| Compound | Symmetry | Case | Method | Remark | Formation energy with Fermi level in mid gap [eV] |
|---|---|---|---|---|---|
| high-temperature barium germanate | - | Tm_Ba, at the chemical potential limit most favorable to the defect | r²SCAN with HSE06 band edges | - | 0.61 |
| elpasolite Cs2NaScF6 | Fm-3m | Sc on Na's site, in the growth that favours it most | r²SCAN with HSE06 band edges | - | -3.73 |
| Ba4La3F17 | P1 | Mg on La's site, site 1a at 0.34 0.21 0.91, in the growth that favours it most | r²SCAN with HSE06 band edges | - | -1.00 |
| Li6Ho(BO3)3 | P21/c | interstitial H, in the growth that favours it most | r²SCAN with HSE06 band edges | - | 1.54 |
| lithium hafnate | No. 15 | V_Li, Wyckoff site 4e at 0, 0.92, 0.25, growth conditions giving the lowest defect formation energy | r²SCAN with HSE06 band edges | further charges may be stable | 0.12 |
| cadmium zinc selenide CdZn4Se5 | No. 119 | Fe_Zn, Wyckoff site 4e at 0, 0, 0.39, growth conditions giving the lowest defect formation energy | r²SCAN with HSE06 band edges | - | 0.29 |
| sodium dysprosium chloride Na3DyCl6 | No. 14 | Dy_Na, Wyckoff site 4e at 0.21, 0.09, 0.74, growth conditions giving the lowest defect formation energy | r²SCAN+rVV10 with HSE06 band edges | - | -2.09 |
| Y6SeO12 | No. 148 | O_i, assuming phase equilibrium with the bulk decomposition products | r²SCAN with HSE06 band edges | - | 2.17 |
| double perovskite calcium orthotellurate | - | Sb_Te, at the chemical potential limit most favorable to the defect | r²SCAN with HSE06 band edges | further charges may be stable | -0.44 |
| CsNa8B21O36 | No. 82 | F_O, 8g site at (0.1, 0.79, 0.96), under growth conditions most favorable to the defect | r²SCAN with HSE06 band edges | - | 0.39 |
| alpha-calcium silicon nitride | - | La_Ca, Wyckoff position 8c at (0.15, 0.23, 0.19), growth conditions giving the defect its lowest formation energy | r²SCAN with HSE06 band edges | further charges may be stable | 0.24 |
| CuAu-ordered GaAlAs2 | No. 115 | Mg_Ga, at the chemical potential limit most favorable to the defect | r²SCAN with HSE06 band edges | - | 0.28 |
| orthorhombic LaInO3 | Pnma | interstitial H, in the growth that favours it most | r²SCAN with HSE06 band edges | - | 0.61 |
| antimonselite (antimony selenide) | - | Br_Se, Wyckoff position 4c at (0.21, 0.25, 0.31), growth conditions giving the defect its lowest formation energy | r²SCAN+rVV10 with HSE06 band edges | - | 0.24 |
| rubidium protactinium sulfide RbPaS3 | No. 221 | Rb_i, at the chemical potential limit most favorable to the defect | r²SCAN+rVV10 with HSE06 band edges | further charges may be stable | 1.43 |
| strontium gallate | No. 4 | Sr_Ga, 2a position (0.27, 0.34, 0.2), optimal growth conditions for forming this defect | r²SCAN with HSE06 band edges | further charges may be stable | 2.78 |
| tungsten trioxide | No. 57 | V_O, 4d site at (0.5, 0.74, 0.25), at the chemical potential limit giving the lowest defect formation energy | r²SCAN with HSE06 band edges | further charges may be stable; The perfect crystal gains by a distortion that a defect or a carrier set off in another calculation, so it is probably unstable at 0 K, and these numbers are for the undistorted form | -0.99 |
| monoclinic gallium(III) selenide | - | O_Se, 4a position (0.13, 0.41, 0.36), optimal growth conditions for forming this defect | r²SCAN with HSE06 band edges | - | 0.72 |
| RbSbS2 | No. 2 | V_Rb, Wyckoff position 2i (0.21, 0.89, 0.08), at the chemical potential limit that most favours the defect | r²SCAN+rVV10 with HSE06 band edges | - | 0.31 |
| KH3Se2O8 | No. 14 | Li_i, assuming phase equilibrium with the bulk decomposition products | r²SCAN with HSE06 band edges | further charges may be stable | 1.26 |
| In2O(PO4) | P-1 | Cl on O's site, site 2i at 0.26 0.99 0.04, in the growth that favours it most | r²SCAN with HSE06 band edges | further charges may be stable | 0.95 |
| Zn2GaO2N | No. 36 | V_N, assuming phase equilibrium with the bulk decomposition products | r²SCAN with HSE06 band edges | further charges may be stable | 0.73 |
| strontium aluminum antimonide Sr3AlSb3 | No. 64 | Te_Sb, 16g site at (0.16, 0.21, 0.62), under growth conditions most favorable to the defect | r²SCAN+rVV10 with HSE06 band edges | further charges may be stable | 0.53 |
| defect chalcopyrite zinc gallium selenide | No. 82 | Al_Zn, at the chemical potential limit most favorable to the defect | r²SCAN with HSE06 band edges | - | -0.05 |